Task: estimate the PET-MAD-S 1.6 (machine-learned potential) result for α-quartz silica (space group No. 152).
Answer: volume of the unit cell (Z = 3) 113.8 Å³